Simulation summary

r²SCAN gives Sc3C2Sb (space group P63/mmc, hexagonal) an Im ε_inter at ħω = 0.5 eV of 13, an Im ε_inter at ħω = 0.75 eV of 13, an Im ε_inter at ħω = 1 eV of 14, an Im ε_inter at ħω = 1.25 eV of 9.9, an Im ε_inter at ħω = 1.5 eV of 8.2 and an Im ε_inter at ħω = 2 eV of 14.